{"compound": "MnVO3", "space_group": "Cmcm", "method": "r2SCAN + spin-orbit coupling", "spin magnetization [T]": 0.94}